DFT results

Formula  Symmetry  Method  Remark  Result
Ba2MnTeO6  I4/mmm  GGA-PBEsol  not the ground state  cell volume V 272.3 Å³; number of formula units Z 2
Y3NiZn3Ge2  P-62m  r2SCAN meta-GGA  -  conventional cell volume 170.1 Å³; number of formula units Z 1
ZrSi3O8  P2/m  PET-MAD-S 1.6+D3(BJ) (machine-learned potential)  -  unit cell volume (12 atoms) 106.9 Å³
Ag3SnTe4  Pmn2_1  SevenNet-l3i5 (machine-learned potential)  -  cell volume (Z = 2) 543.2 Å³; volume per atom 33.95 Å³